| Crystal | Space group | Functional | Result | measured |
|---|---|---|---|---|
| SbTe4SI3 | P21/m | r²SCAN+D4 | ρ 5.31 g/cm^3; energy relative to competing phases 7 meV/atom | - |
| K2ScInTe4 | P2/m | r2SCAN meta-GGA | ρ 4.63 g/cm^3; crystal binding energy relative to isolated atoms 3.27 eV per atom | - |
| Li$_2$CdF$_4$ | No. 65 | r2SCAN meta-GGA | ρ 3.98 g/cm^3; energy relative to competing phases 68 meV/atom | - |
| NaCr$_2$O$_5$ | No. 15 | r²SCAN+U | ρ 3.70 g/cm^3; energy relative to competing phases 73 meV/atom; DOS at the Fermi level 0.27 per eV per atom | - |
| TiO2(B) | C2/m | r²SCAN+rVV10 | ρ 3.74 g/cm^3; energy relative to competing phases 13 meV/atom; crystal binding energy relative to isolated atoms 6.90 eV per atom | density = 3.73 g/cm³ (TiO2(B), monoclinic); TiO2 (phase not stated): cohesive energy = 436 kcal/mol (298 K) |
| AcOI (actinium oxide iodide) | No. 129 | GGA-PBE | ρ 6.43 g/cm^3; energy relative to competing phases -228 meV/atom; crystal binding energy relative to isolated atoms 5.48 eV per atom | - |
| PdNb$_2$Se$_5$ | No. 12 | r²SCAN+rVV10 | ρ 6.74 g/cm^3; energy relative to competing phases 4 meV/atom; crystal binding energy relative to isolated atoms 4.80 eV per atom; DOS at the Fermi level 0.30 per eV per atom | - |
| NaPb$_2$IO$_6$ | No. 14 | r²SCAN+rVV10 | ρ 7.94 g/cm^3; energy relative to competing phases -49 meV/atom; crystal binding energy relative to isolated atoms 3.72 eV per atom | - |
| RbAgPdF6 | F-43m | r²SCAN+rVV10 | ρ 4.61 g/cm^3; energy relative to competing phases 17 meV/atom; crystal binding energy relative to isolated atoms 3.42 eV per atom | - |
| La$_2$SnI$_2$ | No. 166 | vdW-DF3-opt2 | ρ 5.50 g/cm^3 | - |
| La3Bi | Pm-3m | GGA-PBE | ρ 7.93 g/cm^3; energy relative to competing phases 45 meV/atom; crystal binding energy relative to isolated atoms 4.33 eV per atom; DOS at the Fermi level 1.34 per eV per atom | - |
| Cu$_2$Mn$_3$O$_8$ | No. 12 | r²SCAN+U | ρ 5.33 g/cm^3; energy relative to competing phases 13 meV/atom | density = 5.23 g/cm³ (monoclinic, single crystal, directly measured density, not X-ray) |
| ThPtAsN | No. 129 | r2SCAN meta-GGA | ρ 11.57 g/cm^3; energy relative to competing phases 146 meV/atom; crystal binding energy relative to isolated atoms 5.96 eV per atom; DOS at the Fermi level 0.28 per eV per atom | - |
| ScAsO$_3$ | No. 160 | r2SCAN meta-GGA | ρ 3.84 g/cm^3; energy relative to competing phases 26 meV/atom | - |
| TbAgAs$_2$ | No. 129 | r²SCAN+rVV10 | ρ 8.56 g/cm^3; energy relative to competing phases 22 meV/atom; DOS at the Fermi level 0.18 per eV per atom | - |
| TlCoF6 | I4/m | r²SCAN+U | ρ 4.98 g/cm^3; energy relative to competing phases 45 meV/atom | - |